| crystal | space group | method | result |
|---|---|---|---|
| B20 OsSi | - | LAK | volume of the unit cell 109.4 Å³; number of formula units Z 4; volume per atom 13.68 Å³ |
| HfNi7 | P-6m2 | r²SCAN | unit cell volume (Z = 1) 92.84 Å³; volume per atom 11.60 Å³ |
| TiCrIr6 | P-6m2 | OFR2 | cell volume (Z = 1) 110.3 Å³ |
| Mg2Zn3Te5 | Imm2 | r²SCAN+rVV10 | cell volume V 602.8 Å³; number of formula units Z 2; volume per atom 30.14 Å³ |